DFT results

PBEsol predicts that Ir4PbGe3 [Pm] (remark: doubtful: the cell and its end members may not have kept one structure) has an enthalpy of mixing ΔH_mix from the Pnma end members IrGe and IrPb of 59.57 meV per atom.